Calculated properties

Crystal; Symmetry; System; Functional; Result
YbHg3; P6_3/mmc; -; r2SCAN; "colour CIELAB (L*) 86; colour CIELAB (a*) -2; colour CIELAB (b*) -2; colour CIELAB (C*) 2"
AgCdRhF6; P42nm; -; r2SCAN; "field gradient Vzz (Ag) 1.82 ×10²¹ V/m²; field gradient's asymmetry (Ag) 0.71; field gradient Vzz (Cd) 3.72 ×10²¹ V/m²; field gradient's asymmetry (Cd) 0.07; field gradient Vzz (Rh) 2.76 ×10²¹ V/m²; field gradient's asymmetry (Rh) 0.10"
Y2ZrIr4Ge3; P-4m2; -; r2SCAN; "unscreened plasma energy of free electrons 3.02 eV; least unscreened plasma energy over polarisations 2.40 eV; lowest plasmon 17.56 eV; sunlight absorbed by an opaque piece 52 %; daylight through a 10 nm film 29 %; width of hyperbolic range 0.00 eV"
CsVN2; Fd-3m; -; HSE06; "calculated least direct gap 1.30 eV; calculated band gap with spin-orbit coupling 1.27 eV"
PtAu2Cu4; I4/mmm; -; r2SCAN; density of states within about 0.4 eV of the Fermi level 0.311 states/eV per atom
C3H8O6P2Zn; P21/c; -; r²SCAN+rVV10; "bulk over shear modulus 2.01; longitudinal sound speed 4.42 km/s; transverse sound speed 2.42 km/s; mean sound speed 2.70 km/s; Debye temperature 379 K; minimum lattice thermal conductivity 1.1 W/(m K)"
Tb2Cu(SO4)2(OH)4; P2_1/c; -; r²SCAN+U; net moment without 4f moments 0.00 μB per formula unit
BaYScSn2Se; Pmmn; ISPIN = 1; r²SCAN+rVV10; "density 5.71 g/cm³; cohesive energy 4.65 eV/atom; states at Fermi level 0.444 per eV per atom"
ordered In0.8Al0.2As; I-4; (100) face, film 14.2 angstroms in thickness; r2SCAN; calculated smallest direct gap 1.121 eV
YIrSi; P4/nmm; -; r2SCAN; "resistivity times mean free path along worst axis 28.7 ×10⁻¹⁶ Ω m²; spin polarisation of current 39 %"
GeSi2; I-4m2; -; r2SCAN; "lowest optical phonon at the zone centre (negative if imaginary) 108.1 cm⁻¹; mean lattice thermal conductivity at 300 K 77.99 W/(m K); lattice thermal conductivity across the c axis at 300 K 84.83 W/(m K); mean lattice thermal conductivity at 300 K with a single isotope of each element 89.53 W/(m K)"
Fe2HfSi; Fm-3m; -; r2SCAN; "density 10.55 g/cm³; energy above competing phases 181 meV/atom; cohesive energy 5.44 eV/atom"